Computed values

compound  space group  system  method  remark  result  lab value
cubic Fr<sub>2</sub>PdCl<sub>6</sub>  Fm-3m, cubic  -  r²SCAN  -  thermal expansion contribution to the band gap temperature coefficient at 300 K 0.16 meV/K; zero-point lattice expansion (ZPLE) contribution to the band gap ZPR 9 meV; thermal expansion (TE) correction to the static-lattice bandgap at 300 K 52 meV  -
FrYZnTe3  Cmcm  -  r2SCAN+rVV10  -  formation energy per atom -1.3 eV per atom  -
orthorhombic Hf<sub>2</sub>Zn<sub>3</sub>In  Fmmm, orthorhombic  -  r²SCAN  -  optical reflectivity R at 450 nm 42 %; optical reflectivity R at 550 nm 47 %; optical reflectivity R at 633 nm 51 %; optical reflectivity R at 650 nm 52 %  -
LaFeSi  P4/nmm  -  r²SCAN  -  site magnetic moment (max.) 2.42 μ_B; saturation magnetic polarisation J<sub>s</sub> 0.00 T; magnitude of the spin polarization at the Fermi level 0.00 %; energy gain of the FM state over the most stable alternative spin configuration -166 meV per magnetic atom  -
tetragonal Ga<sub>3</sub>P<sub>2</sub>As  I-4m2, tetragonal  biaxially strained by -2% in the (001) plane  r²SCAN  without LO-TO splitting  highest optical phonon frequency at Γ 385 cm⁻¹  -
magnesium aluminate spinel  -  under uniaxial strain of -1.2% in the [111] direction  r²SCAN  -  static dielectric constant 8  unstrained MgAl2O4 (spinel, Fd-3m): static permittivity = 8.4 (single crystal, 100 Hz to 100 kHz)
tetragonal Sc<sub>3</sub>Sn<sub>2</sub>  P4/mbm, tetragonal  -  r²SCAN  -  mean interband ε″ (800–2500 nm) 24  -
monoclinic LiAgPb<sub>2</sub>S<sub>3</sub>  Cm, monoclinic  at the lattice parameters of NaLiPb<sub>2</sub>S<sub>3</sub>  HSE12s+SOC  -  calculated E<sub>g</sub>^dir 1.673 eV; hole effective mass (harmonic mean over directions) 0.841 m0  -
monoclinic CuSe<sub>3</sub>O<sub>9</sub>  Cc, monoclinic  -  r²SCAN  -  magnetic moment on the copper atom 0.70 μ_B  -
cubic MgTiRhIn  F-43m, cubic  -  GGA-PBEsol  -  c<sub>44</sub> 71.03 GPa; Poisson's ratio (Hill) 0.364; longitudinal acoustic velocity (polycrystalline average) 4.981 km/s; polycrystalline transverse sound velocity 2.304 km/s; Debye temperature (elastic) 304.6 K  -
orthorhombic BeCd<sub>4</sub>SSe<sub>4</sub>  Imm2, orthorhombic  -  PET-OMat-S (machine-learned potential)  -  bulk modulus K 51 GPa  -
orthorhombic BaCu<sub>3</sub>Ga  Imma, orthorhombic  -  r²SCAN  -  ω<sub>p</sub> 3.35 eV; Fermi-surface rms average of v<sub>F</sub> 4.74 ×10⁵ m/s; ρ<sub>0</sub> × λ 21.8 ×10⁻¹⁶ Ω m²; smallest principal plasma frequency 3.09 eV; maximum Drude plasma frequency 3.53 eV; resistivity–mean free path product along the best axis 19.5 ×10⁻¹⁶ Ω m²  -
Ti3VGa2N2  P3m1  -  PBEsol+DMFT at 600 K  -  magnetic-ion character at the poorer band edge in DMFT, set to 0 if gapless or if a wide band determines the gap 0.00 %  -
monoclinic InNb<sub>3</sub>O<sub>9</sub>  P2<sub>1</sub>, monoclinic  hole carriers  HSE06+SOC  The holes are so heavy that they may hop rather than move in bands, which the calculation assumes  (PF/τ)_max (300 K) 15 ×10¹⁰ W/(m K² s); (PF/τ)_max (600 K) 20 ×10¹⁰ W/(m K² s); (PF/τ)_max (900 K) 20 ×10¹⁰ W/(m K² s)  -
tetragonal CaTcIrSi<sub>2</sub>  I-4m2, tetragonal  -  r²SCAN  -  interband imaginary permittivity ε″ at 0.5 eV 31; interband imaginary permittivity ε″ at 0.75 eV 35; interband imaginary permittivity ε″ at 1 eV 23; interband imaginary permittivity ε″ at 1.25 eV 23; interband imaginary permittivity ε″ at 1.5 eV 21; interband imaginary permittivity ε″ at 2 eV 15  -
cubic LiZrIrSn  F-43m, cubic  -  GGA-PBEsol  -  min. optical phonon freq. at Γ (imag. as negative) 155.8 cm⁻¹; average lattice thermal conductivity at 300 K 12.44 W/(m K); average lattice thermal conductivity of the isotopically pure crystal at 300 K 13.12 W/(m K); orientationally averaged electronic relative permittivity ε<sub>r</sub>,∞ 16.87; directionally averaged long-wavelength refractive index 4.108; optical birefringence (extraordinary minus ordinary) 0.000  -